Mg2Rh5SiP2 [P4/mbm] by r2SCAN → interband contribution to ε2 at 0.5 eV 51, interband contribution to ε2 at 0.75 eV 42, interband contribution to ε2 at 1 eV 33, interband contribution to ε2 at 1.25 eV 19, interband contribution to ε2 at 1.5 eV 17, interband contribution to ε2 at 2 eV 13
ordered Y3SiTe0.5Se1.5 [C2/m] by r²SCAN+rVV10 → intraband plasma frequency 3.56 eV, √⟨v_F²⟩ 6.62 ×10⁵ m/s, bulk resistivity × electron mean free path 26.4 ×10⁻¹⁶ Ω m², ωp,min 2.99 eV, maximum plasma frequency 3.95 eV, electrical resistivity times electron mean free path (ρ·λ) for transport along the best axis 21.7 ×10⁻¹⁶ Ω m²
GeS(001) [Pnma] covered by LuMg(110) [Pm-3m] by r²SCAN+rVV10 (remark: this method failed a lab check: work of separation) → work per unit area to separate the interface into two free surfaces 2.73 J/m²
Li2GaAlTe4 [I-4] by r²SCAN+rVV10 → effective mass of holes in the a–b plane 0.75 m₀, m*h,∥c 0.52 m₀
CsAgAu2Se2 [C2/m], neutral Au-on-Ag antisite, 36-atom cell, from the pure elements by PBEsol → defect formation energy 0.1 eV
Mo5Cr [Cmmm] by r2SCAN → atomic volume 15 Å³/atom
ZnGa [C2/m] by r2SCAN → worst-axis resistivity scaling figure of merit ρ0 × λ 10.7 ×10⁻¹⁶ Ω m²
K3Au3Sb2 [R-3m] by r²SCAN and r²SCAN+rVV10 → highest LO frequency of the IR-active modes 198 cm^-1
NbW3Se6Te2 [P-6m2] by r²SCAN+D3(BJ) → atomic volume 22 Å³/atom
CsCaInS3 [Cmcm] by r²SCAN+rVV10 → E_hull 67 meV atom⁻¹, cohesive energy per atom 4.05 eV per atom, D_calc 3.60 g cm⁻³
Mo2Rh3Pt3 [Pm] by r2SCAN → C11 443 GPa, C12 218 GPa, C13 201 GPa, C22 467 GPa, C23 211 GPa, C33 442 GPa
BaNi2Cd [R-3m], on the lattice of BaRh2Cd by r2SCAN → lowest zone-centre optic mode frequency (negative when imaginary) 42.37 cm^-1